Calculations on ZnGaPS (space group R3m, no. 160) with r2SCAN (remark: signs depend on the cell's orientation) yield a second-order nonlinear coefficient d33 of 28.2 pm/V, a second-order nonlinear coefficient d22 of -18.4 pm/V and a second-order nonlinear coefficient d31 of -12.5 pm/V.

Calculations on p-type carriers in Sr5Ge3 (space group I4/mcm, no. 140) with HSE06 + spin-orbit coupling yield a thermoelectric power at 900 K and a carrier density of 1e+18 cm⁻³ of -17 μV/K, a thermoelectric power at 900 K and a carrier density of 1e+19 cm⁻³ of -15 μV/K, a thermoelectric power at 900 K and a carrier density of 1e+20 cm⁻³ of -1 μV/K and a thermoelectric power at 900 K and a carrier density of 1e+21 cm⁻³ of 56 μV/K.

Calculations on the (0001) surface of W2Se3S (space group R3m) with r2SCAN yield a surface formation energy of 0.04 J/m².

With r2SCAN, for the best-conducting or the mean polarisation, we obtain for Pt5SiSb (space group P4/mmm) (remark: above a zero of ε1 at 1.07 eV that is too damped to count) an energy ħω_pl of the lowest plasma resonance (highest-conductivity or mean polarisation) of 21.98 eV.

With r2SCAN, we obtain for SrY3Rh8 (space group R3m) a mean Bader charge on strontium atoms of 1.23 e, a mean Bader charge on yttrium atoms of 1.68 e and a mean Bader charge on rhodium atoms of -0.78 e.

Calculations on BaYAuTe3 (space group P2_1/m, no. 11) with r2SCAN+rVV10 yield an elastic shear modulus of 17.7 GPa, a Young's modulus of elasticity of 45.9 GPa, a Poisson's ratio of 0.30, a ρ of 6.81 g/cm³, a bulk modulus B of 37.0 GPa and a universal anisotropy index A^U of 1.4.

Calculations on La6ScAg5 (space group Cmmm, no. 65) with r2SCAN yield a La 5d partial density of states at the Fermi level per eV per La atom of 0.98, a La 4f partial density of states at the Fermi level per eV per La atom of 0.095, a Sc 3d partial density of states at the Fermi level per eV per Sc atom of 0.99 and an Ag 4d partial density of states at the Fermi level per eV per Ag atom of 0.073.

With rev-vdW-DF2, we obtain for BSe (space group R-3m) (-0.8% biaxial strain in the (0001) plane) (remark: doubtful: the cell may not be fully relaxed) a volume per atom of 16.1 Å³/atom.

With HSE06 + spin-orbit coupling, we obtain for monoclinic GaTe (space group C2/m) a Seebeck coefficient α (undoped, direction of maximum σ, T = 900 K) of -512 μV/K, a thermopower S at 900 K (undoped, direction of second-highest electrical conductivity) of 297 μV/K and an intrinsic S at T = 900 K along the principal axis with the smallest σ of -850 μV/K.

With r2SCAN+rVV10, we obtain for romarchite (SnO) (at 300 K) a median mean free path of heat-carrying phonons of 28 nm, a thermal-conductivity-weighted median phonon group velocity of 2.4 km/s and a median τ of heat-carrying phonons of 12 ps.

With PBEsol, we obtain for Ba4Se3Te (space group Pmmm) (on the lattice of Pb4Se3Te) a computed minimum direct band gap of 1.026 eV.

Calculations on CdSnO3 (space group Cmcm, no. 63) with SevenNet-0 (machine-learned potential) yield a lowest optical-branch frequency at the BZ center (negative for an imaginary mode) of 62.74 cm-1.

With r2SCAN, we obtain for Fe4CoRh3 (space group Im-3m, no. 229) a ρ of 9.43 g/cm³, an energy above the lowest-energy combination of other phases of 25 meV atom⁻¹, an E_coh per atom of 5.17 eV/atom and a total density of states (TDOS) at EF of 0.80 per eV per atom.

Calculations on Ti4C2BiS (space group P-6m2) with r2SCAN yield an absorption cross section per unit volume of a small sphere in water from 400 to 700 nm of 17 μm²/μm³ and an absorption cross section per unit volume of a small sphere in water from 700 to 1350 nm of 5.4 μm²/μm³.

With r2SCAN, we obtain for dyscrasite (Ag3Sb) (space group Pmm2, no. 25) an absorption cross section per unit volume of a small sphere in water from 400 to 700 nm of 17 μm²/μm³ and an absorption cross section per unit volume of a small sphere in water from 700 to 1350 nm of 4.2 μm²/μm³.

With HSE06, we obtain for CsSmHgTe3 (space group Cmcm, no. 63) (remark: without spin-orbit coupling) a hole Fermi surface complexity factor (HSE06) of 1.8, a smallest principal hole effective mass (HSE06) of 0.18 m₀, a largest eigenvalue of the HSE06 hole effective mass tensor of 1.88 m₀, a minimum same-k energy spacing between the topmost valence band and the next near the valence band maximum in HSE06 of 0.10 eV, an assured hole Fermi surface complexity factor (HSE06) of 1.8 and an assured valence-band density of states effective mass at the HSE06 level of 0.63 m₀.